Compound; Symmetry; System; Functional; Remark; Result; measured
Ba2SeCl2; P-3m1; -; r2SCAN+rVV10; -; "electric field gradient Vzz at Ba 3.39 ×10²¹ V/m²; (Vxx − Vyy)/Vzz at the Ba site 0.00; size of the Ba NMR quadrupolar coupling CQ 19.3 MHz; highest zero-field quadrupole resonance frequency of the Ba nuclei 9.67 MHz; electric field gradient Vzz at Se -2.41 ×10²¹ V/m²; (Vxx − Vyy)/Vzz at the Se site 0.00"; -
orthorhombic Pt₃Zn₂Al; #65; -; r²SCAN; -; K0 199 GPa; -
orthorhombic RbBeScTe₃; #63; -; r2SCAN+rVV10; -; "me* along a 0.28 m₀; electron effective mass along c 1.6 m₀; electron effective mass along [010] 3.8 m₀"; -
Ac2RuO6; P21/c; -; HSE; -; calculated band-gap energy 1.18 eV; -
monoclinic Rb₂SrCaF₆; #14; -; r²SCAN; -; "hull distance 24 meV/atom; cohesive energy 4.75 eV per atom; mass density 3.64 g cm⁻³"; -
orthorhombic La₂Pt₅Ga₃; #72; -; r²SCAN; -; "spectral position of the reflectivity minimum 520 nm; reflectance at the dip 43 %"; -
Mn2O3; Pbca; -; r2SCAN0; -; calculated band-gap energy 3.34 eV; Mn2O3 (ζ, perovskite, P-1): band gap = 0.45 eV (direct)
monoclinic BaSnO₂; #9; -; r²SCAN; -; K0 54 GPa; -
hexagonal VW₃B₈; #191; -; MACE-MPA-0 (machine-learned potential); -; atomic volume 8.5 Å³/atom; -
MoPd4Au; Pmmm; -; r²SCAN; -; atomic volume 15.3 Å³/atom; -
triclinic NaMnVS₃; #2; -; r²SCAN; -; "first-neighbor distance r(Mn–S) 2.26 Å; first-neighbor distance r(V–S) 2.47 Å; first-neighbor distance r(Na–S) 2.92 Å"; -
melt-quenched amorphous 74.7SnO₂·9.9In₂O₃·8.8WO₃·6.6ZnO; -; -; r2SCAN+rVV10; a learned potential made the glass; "harmonic cV at 100 K 0.157 kJ/(kg K); harmonic cV at 150 K 0.232 kJ/(kg K); harmonic cV at 200 K 0.290 kJ/(kg K); harmonic cV at 250 K 0.334 kJ/(kg K); harmonic cV at 300 K 0.366 kJ/(kg K); harmonic cV at 400 K 0.408 kJ/(kg K)"; -
FeRuP; Pnma; -; r²SCAN; -; "3d orbital population per Fe atom (occupied states) 6.9; occupied Fe 3d band center relative to the Fermi level -2.46 eV; 4d orbital population per Ru atom (occupied states) 7.3; occupied Ru 4d band center relative to the Fermi level -2.93 eV; 3p orbital population per P atom (occupied states) 3.5; occupied P 3p band center relative to the Fermi level -5.84 eV"; -
monoclinic CaAc₂B₁₀O₁₉; #5; -; r²SCAN; -; formation enthalpy -2.94 eV per atom; -
trigonal MgCd₂S₃; #164; +3% biaxial strain in the (0001) plane; LDA (VWN); -; calculated band-gap energy 0.59 eV; -
monoclinic KNa₇Pb₂O₇; #14; -; HSE; -; "calculated minimum direct band gap 1.76 eV; bandgap calculated with spin–orbit coupling (SOC) 1.75 eV; calculated min. direct gap (incl. SOC) 1.75 eV"; -